DFT results

- tetragonal Ba3Zr2S7 (I4/mmm, #139): r²SCAN+rVV10 stiffness matrix element C11 141 GPa, stiffness matrix element C12 29.4 GPa, stiffness matrix element C13 35.1 GPa, stiffness matrix element C33 124 GPa, stiffness matrix element C44 25.0 GPa, stiffness matrix element C66 30.1 GPa